Simulation summary

Crystal; Symmetry; Case; Functional; Remark; Result; experiment
barium magnesium carbonate; R-3; nickel atom occupying a magnesium lattice site (NiMg); r²SCAN with HSE06 band edges; -; "transition level above valence band (-1/-2) 5.08 eV; transition level below conduction band (-1/-2) 1.17 eV"; -
Tl3BiSb2Te6; C2/m; -; r²SCAN+rVV10; -; calculated band gap 0.29 eV; -
Cu2MgSiS4; I-42m; -; RS-DDH; -; calculated smallest direct gap 2.976 eV; Cu2MgSiS4 (orthorhombic, Pmn21): band gap = 3.2 eV
Mg3Al2Si3O12 garnet; -; vacancy on the silicon sublattice (VSi), growth conditions giving the lowest defect formation energy; r²SCAN with HSE06 band edges; further charges may be stable; formation energy with Fermi level in mid gap 5.34 eV; -
Mn4B2S6O25; P-3; (10-11) facet, outermost layer O (out of MnO3), subsurface a half-occupied layer of O, S, MnO2 (out of MnO3) and O; r²SCAN+U; -; moment within spheres of topmost atoms (Mn) 4.04 μB; -
Li2BaMo2O8; C2/c; (100) facet; r2SCAN; -; surface energy 0.26 J/m²; -
Sc2InAlN4; P3m1; -; r2SCAN; -; volume 13.6 Å³ per atom; -
Sr3SnH2; Cmcm; -; HSE06; -; calculated band gap 0.56 eV; -
alpha-aluminum oxide; R-3c; pair made of a silicon atom occupying an aluminum lattice site and a zirconium atom occupying an aluminum lattice site (SiAl–ZrAl); r2SCAN; "some electrons of Si_Al–Zr_Al(-3) may be the host's own; some electrons of Si_Al(-2) may be the host's own"; binding energy (positive if they attract) (Si_Al(-2) + Zr_Al(-1) → Si_Al–Zr_Al(-3)) 1.81 eV; -
Na2CeS3; C2/m; -; r2SCAN; without LO-TO splitting; highest zone-center phonon 292 cm⁻¹; -
MoCo3Ni4; I4/mmm; -; r2SCAN; -; magnetic moment 0.86 μB per atom; -
Tl2(SeH)I; P21/m; -; r²SCAN+rVV10 shifted to the HSE06 gap; -; "refractive index at long wavelengths 2.66; electronic permittivity 7.09; refractive index at 589 nm 3.08; birefringence at long wavelengths 0.202; birefringence at 589 nm 0.458; onset of direct absorption at 1 per μm 2.17 eV"; -
Ba2CaWO6; C2/m; -; r2SCAN; -; "electrons per atom (filled shells, Ba 5p) 5.9; band centre from the valence band top (filled shells, Ba 5p) -10.63 eV; electrons per atom (filled shells, W 5d) 3.1; band centre from the valence band top (filled shells, W 5d) -3.77 eV; electrons per atom (filled shells, O 2p) 5.1; band centre from the valence band top (filled shells, O 2p) -1.75 eV"; -
LiTiPdGa; F-43m; -; r2SCAN; -; formation energy -0.60 eV per atom; -
AlB7N8; P3m1; biaxially strained by +0.5% in the (0001) plane; PBEsol; -; volume 6.5 Å³ per atom; -
ZnNiScO4; C2/c; -; r²SCAN+U; -; "shear modulus 68.0 GPa; Young's modulus 180 GPa; Poisson ratio 0.32; density 5.09 g/cm³; hydrostatic bulk modulus 169 GPa; universal anisotropy index 0.45"; -
Be2In2Si2O7; Pc; -; r2SCAN; -; formation energy -2.45 eV per atom; -
Ca2Pd2Cu; Immm; -; PBEsol; -; "lowest optical phonon at the zone centre (negative if imaginary) 83.70 cm⁻¹; electron-phonon coupling constant λ 0.147; electrons' mean free path at 300 K 22.18 nm"; -
ZrGeTe3Se; Cmc21; electrons; r²SCAN + SOC; The undoped crystal's own electrons and holes change the coefficient by 10 μV/K or more up to 10¹⁸ per cm³ at 600 K and up to 10¹⁹ at 900 K, and the second set's often at heavier doping and lower temperature too. Those values hang on the gap, and on giving electrons and holes the same relaxation time. r2SCAN usually makes a gap too narrow. HSE06 gives these bands a gap of 0.84 eV; "Seebeck coefficient at 600 K (doping 1e+18 per cm³) -515 μV/K; Seebeck coefficient at 600 K (doping 1e+19 per cm³) -406 μV/K; Seebeck coefficient at 600 K (doping 1e+20 per cm³) -218 μV/K; Seebeck coefficient at 600 K (doping 1e+21 per cm³) -64 μV/K"; -
lithium metathiogermanate; Imm2; -; mBJ; -; electron effective mass 0.53 electron masses; -
SrY2Si3O10; P21/m; neutral vacancy on the strontium sublattice (VSr), Sr-rich limit; r2SCAN; -; formation energy 11.00 eV; -
Sr2Pd4Ga3Sn; P-4m2; -; r2SCAN; -; "colour CIELAB (L*) 87; colour CIELAB (a*) -2; colour CIELAB (b*) 14; colour CIELAB (C*) 14"; -
MnCrAsO6; P42nm; 300 K; r²SCAN+U; -; "cubic forces at classical thermal displacements percent of harmonic 12; four phonon percent of heat carrying phonons scattering 2; tunnelling percent of conductivity 1"; -
monoclinic hafnia; P21/c; pair made of an aluminum atom occupying a hafnium lattice site and a magnesium atom occupying a hafnium lattice site (AlHf–MgHf); HSE06; "the host may rearrange around Al_Hf–Mg_Hf(0); the host may rearrange around Al_Hf–Mg_Hf(-1)"; "transition level above valence band (0/-1) 0.84 eV; transition level below conduction band (0/-1) 4.84 eV"; -
MgP4; P21/c; -; r²SCAN with HSE06 band edges; -; "p type limit above valence band -0.65 eV; n type limit below conduction band -0.81 eV"; -
4H-gallium(II) selenide; -; fluorine atom occupying a selenium lattice site (FSe), 2a position with (x, y, z) = (0, 0, 0.36); r²SCAN+rVV10 with HSE06 band edges; -; "zero phonon line (electron capture at charge 0) 1.01 eV; relaxation energy (electron capture at charge 0) 0.64 eV; mean phonon energy (electron capture at charge 0) 11 meV; lower bound on the Huang Rhys factor (electron capture at charge 0) 56.8; classical barrier to nonradiative capture (electron capture at charge 0) 0.05 eV"; -
ZnNiRhO4; Imma; -; r²SCAN+U; -; magnetic moment 0.14 μB per atom; -
Fe3PtSb8; P2/m; -; r2SCAN; -; formation energy -0.07 eV per atom; -
CsBr2; C2/m; -; HSE06; -; lowest optical phonon at the zone centre (negative if imaginary) 16.15 cm⁻¹; -
C2H2N8O3Pb; C2/c; -; r²SCAN+rVV10; -; "bulk over shear modulus 2.24; longitudinal sound speed 4.47 km/s; transverse sound speed 2.37 km/s; mean sound speed 2.65 km/s; Debye temperature 361 K; minimum lattice thermal conductivity 1.1 W/(m K)"; -
Tl3Mn2SnF9; P-3m1; -; r²SCAN+U; -; "hole mass (in the ab plane) 2.8 m_e; hole mass (along c) 13 m_e"; -
SrLa5Sn3; P63/mcm; -; r2SCAN; -; net spin moment (with spin-orbit coupling) 3.61 μB per formula unit; -